## R-MnO2
LDA+U results
net moment: 0.00 μB/formula unit

## IrRu2O7 (Pnna, no. 52)
r2SCAN+rVV10 results
magnetic moment per formula unit: 0.00 μB